Calculated properties

compound & symmetry & case & theory & lowest ω$_{opt}$(Γ) (< 0 if imaginary) [1/cm] \\
\hline
KLaBaF$_{6}$ & No. 174 & on the lattice of KLaPbF6 & DFT-PBEsol & 33.23 \\